r2SCAN+U+rVV10 run on TlMoH2Cl8 [P-1, triclinic] finished: ⟨V_Bader⟩(Tl) = 30.4 Å^3, ⟨V_Bader⟩(Mo) = 11.2 Å^3, ⟨V_Bader⟩(H) = 3.4 Å^3, ⟨V_Bader⟩(Cl) = 28.1 Å^3
r²SCAN run on WPd6Zn [P4/mmm, tetragonal] finished: ⟨V_Bader⟩(W) = 13.7 Å^3, ⟨V_Bader⟩(Pd) = 15.4 Å^3, ⟨V_Bader⟩(Zn) = 11.7 Å^3
r2SCAN+U+rVV10 run on CuIBr [P2_1/c, monoclinic] finished: ⟨V_Bader⟩(Cu) = 15.4 Å^3, ⟨V_Bader⟩(I) = 40.6 Å^3, ⟨V_Bader⟩(Br) = 31.6 Å^3
r²SCAN run on La2MgNi2Al3 [Cm, monoclinic] finished: ⟨V_Bader⟩(La) = 24.3 Å^3, ⟨V_Bader⟩(Mg) = 8.8 Å^3, ⟨V_Bader⟩(Ni) = 27.0 Å^3, ⟨V_Bader⟩(Al) = 17.0 Å^3
r²SCAN run on Nb4Rh5As5 [I-4, tetragonal] finished: ⟨V_Bader⟩(Nb) = 14.2 Å^3, ⟨V_Bader⟩(Rh) = 19.0 Å^3, ⟨V_Bader⟩(As) = 21.3 Å^3
r²SCAN run on Sc3Rh3Ge2As [P-62m, hexagonal] finished: ⟨V_Bader⟩(Sc) = 10.7 Å^3, ⟨V_Bader⟩(Rh) = 19.4 Å^3, ⟨V_Bader⟩(Ge) = 20.4 Å^3, ⟨V_Bader⟩(As) = 16.7 Å^3
r2SCAN+rVV10 run on Cs3Cr2Se4 [C2/c, monoclinic] finished: ⟨V_Bader⟩(Cs) = 38.2 Å^3, ⟨V_Bader⟩(Cr) = 14.3 Å^3, ⟨V_Bader⟩(Se) = 38.7 Å^3
r²SCAN run on LaRhIn3 [Pnma, orthorhombic] finished: ⟨V_Bader⟩(La) = 24.9 Å^3, ⟨V_Bader⟩(Rh) = 22.1 Å^3, ⟨V_Bader⟩(In) = 24.4 Å^3